First-principles data

We ran PBEsol on K substituting for Cs (8-fold site) in Cs3MnH5 in I4/mcm (1 in 12) and found that its substitution energy is 0.12 eV.